First-principles data

| crystal | space group | method | result |
|---|---|---|---|
| ZnTiW(PO4)3 | R3c | r2SCAN+U | P 3p electron count per atom (filled states) 1.0; mean energy of the filled phosphorus 3p states measured from the valence band edge -7.88 eV; O 2p electron count per atom (filled states) 5.0; mean energy of the filled oxygen 2p states measured from the valence band edge -5.68 eV |
| intermetallic Y<sub>2</sub>CuZn<sub>5</sub> | Cmcm | DFT-r2SCAN | Y 4d electron count per atom (filled states) 2.6; yttrium 4d band centre (filled states only, Fermi level at zero) -2.02 eV; Cu 3d electron count per atom (filled states) 9.7; copper 3d band centre (filled states only, Fermi level at zero) -3.06 eV; Zn 3d electron count per atom (filled states) 10; zinc 3d band centre (filled states only, Fermi level at zero) -7.42 eV |
| La<sub>4</sub>SnTe<sub>2</sub>Se | P2/m | r2SCAN+rVV10 | Se 4p electron count per atom (filled states) 4.5; selenium 4p band centre (filled states only, Fermi level at zero) -4.26 eV |
| intermetallic YScGa<sub>6</sub> | P-6m2 | DFT-r2SCAN | Y 4d electron count per atom (filled states) 2.4; yttrium 4d band centre (filled states only, Fermi level at zero) -2.66 eV; Sc 3d electron count per atom (filled states) 1.9; scandium 3d band centre (filled states only, Fermi level at zero) -2.02 eV; Ga 4s electron count per atom (filled states) 1.1; gallium 4s band centre (filled states only, Fermi level at zero) -6.25 eV |
| Ca3Ge | Cmcm | DFT-r2SCAN | Ge 4s electron count per atom (filled states) 1.8; germanium 4s band centre (filled states only, Fermi level at zero) -7.92 eV; Ge 4p electron count per atom (filled states) 4.5; germanium 4p band centre (filled states only, Fermi level at zero) -1.60 eV |
| PTeO<sub>5</sub> | Pnma | DFT-r2SCAN | O 2p electron count per atom (filled states) 4.9; oxygen 2p band centre (filled states only, Fermi level at zero) -4.51 eV |
| KTl3Br4 | Cmmm | r2SCAN+rVV10 | K 3p electron count per atom (filled states) 6.0; mean energy of the filled potassium 3p states measured from the valence band edge -12.95 eV; Tl 6s electron count per atom (filled states) 1.9; mean energy of the filled thallium 6s states measured from the valence band edge -4.00 eV; Tl 6p electron count per atom (filled states) 0.8; Br 4p electron count per atom (filled states) 5.5 |
| SrCaZn | P4/mmm | DFT-r2SCAN | Zn 3d electron count per atom (filled states) 10; zinc 3d band centre (filled states only, Fermi level at zero) -7.11 eV |